First-principles data

* OsAsP [P2/m], superlattice, 1/1 stacking: PET-OMat-S (machine-learned potential) cell volume per atom 16.2 Å3/atom
* MnTe2 [P-3m1]: hybrid DFT (HSE06) net magnetization 1.03 μ_B/atom
* α-MoCl3, spin polarization neglected: r2SCAN+D4 calculated density 3.78 g/cm³; vs measured: MoCl3 (α, C2/m): density = 3.74 g/cm³
* HfOsSi [F-43m]: DFT (r2SCAN) cell volume per atom 18.4 Å3/atom
* KRhSe2 [R-3m]: r2SCAN+rVV10 ΔEf -0.87 eV/atom
* RbAu3Se2 [P-3m1]: r2SCAN+rVV10 static k value 9.3
* Cs2RbIrO6 [Fm-3m]: DFT (r2SCAN) calculated density 5.51 g/cm³, cohesive energy of the solid 3.75 eV/atom
* Rb2Ga2As2O7 [P-3m1]: hybrid DFT (HSE06) ΔEf -1.73 eV/atom
* Ge4As2Te7 [R-3m]: hybrid DFT (HSE06) calculated bandgap energy 0.32 eV
* InTiO3 [P-31m]: DFT (r2SCAN) electron band mass 1.33 mₑ
* zinc blende HfC: DFT (PBEsol) cell volume per atom 15.8 Å3/atom
* LiBiCl2Br2 [Cmmm], two-dimensional structure, 2 layers thick: MACE-MPA-0+D3(BJ) (machine-learned potential) energy of cleavage 0.20 J m-2